Calculated properties

Within r²SCAN+rVV10, orthorhombic CuBe₂BS₄ (Pmn2₁, #31) is found to have a volume of 14.2 Å³ per atom.
Within DFT (r2SCAN), tetragonal Ag₈In (I4/mmm, #139) is found to have a states at the Fermi level of 0.26 per eV per atom.
rhombohedral Zn₂V₃O₈ (R3̄m, #166) was studied in r²SCAN+U, where its quadrupole coupling size (V) equals 11.4 MHz and its highest NQR line (V) equals 2.43 MHz.
Within DFT (r2SCAN), orthorhombic Gd₇LuO₁₂ (I2₁2₁2₁, #24) is found to have an electron density of states mass of 0.38 m_e, an effective density of conduction states at 300 K of 6e+18 per cm³, a distance to the next conduction band of its spin of 0.45 eV, a distance to the conduction bottom of the other spin of 0.20 eV, a hole mass of 9.0 m_e and a hole density of states mass of 7.0 m_e.
tetragonal LaInOSe₂ (P4/nmm, #129) was studied in DFT (r2SCAN), where its energy of formation equals -2.05 eV per atom.
cubic PtGeS (P2₁3, #198) was studied in PBEsol0, where its volume equals 16.5 Å³ per atom.
Within DFT-PBEsol, cubic CdRh₂Al (Fm3̄m, #225) (cell parameters taken from CdRh₂In) is found to have a density of states within about 0.2 eV of the Fermi level of 0.380 states/eV per atom and a mean Fermi velocity of 5.973 10⁵ m/s.
Within DFT (r2SCAN), hexagonal ScRu₆P₄ (P6̄m2, #187) is found to have an electron phonon coupling lambda of 0.45, a three lowest branches share of lambda of 28 %, a superconducting temperature of 0.80 K, a superconducting temperature anisotropic of 1.2 K, a superconducting temperature by McMillan's formula of 0.95 K and a superconducting temperature by Allen and Dynes formula of 0.97 K.